{"formula": "RuIr", "sg": "P4/mmm, tetragonal", "xc": "DFT (PBEsol)", "unit cell volume (Z = 1) [Å³]": 27.39, "volume per atom [Å³]": 13.70}